First-principles data

amorphous Al40Hf38La22 oxide by r2SCAN+rVV10 (remark: a learned potential made the glass) -> density 6.62 g/cm³
BiAgSBr2 in Cmcm by r2SCAN meta-GGA -> density 6.372 g/cm³, mean distance to the nearest neighbour 2.729 Å, lattice constant a 4.080 Å, lattice constant b 14.20 Å, lattice constant c 9.154 Å, mean distance from the Br site to its 10 nearest neighbours 3.387 Å
LaPa7O19 in P-6c2 by r2SCAN meta-GGA -> density 8.00 g/cm³, energy above competing phases 30 meV/atom, cohesive energy 7.65 eV/atom
AlB in R3m by r2SCAN meta-GGA -> density 2.83 g/cm³, energy above competing phases 97 meV/atom, cohesive energy 4.84 eV/atom, states at Fermi level 0.17 per eV per atom